DFT results

Compound & Symmetry & Functional & Result \\
\hline
Ta$_{2}$Co$_{5}$AlB$_{2}$ (tantalum cobalt aluminum boride) & #127 & r2SCAN & magnetic moment at the Ta site 0.09 μ_B; magnetic moment at the Al site -0.03 μ_B; magnetic moment at the B site -0.03 μ_B \\
C$_{6}$H$_{10}$CuLi$_{2}$O$_{11}$ & #2 & r2SCAN+rVV10 & magnetic moment at the Cu site 0.70 μ_B \\
Tl2Cu3RhF12 & C2/m & r2SCAN & magnetic moment at the Rh site 0.39 μ_B \\
Li$_{3}$GdI$_{2}$Br$_{4}$ & #5 & r2SCAN+rVV10 & magnetic moment at the Gd site 6.97 μ_B \\
Cs$_{3}$CaTc$_{2}$O$_{8}$ (cesium calcium technetium oxide) & #164 & r2SCAN & magnetic moment at the Tc site 0.63 μ_B \\
Sr$_{6}$InCr(BO$_{3}$)$_{6}$ & #148 & r2SCAN+U & magnetic moment at the Cr site 2.44 μ_B \\
Ba$_{2}$VF$_{8}$ (barium vanadium fluoride) & #12 & r2SCAN+U & magnetic moment at the V site 0.78 μ_B \\
SrLa$_{3}$Sb$_{3}$ (strontium lanthanum antimonide) & #198 & r2SCAN+rVV10 & magnetic moment at the Sr site 0.04 μ_B \\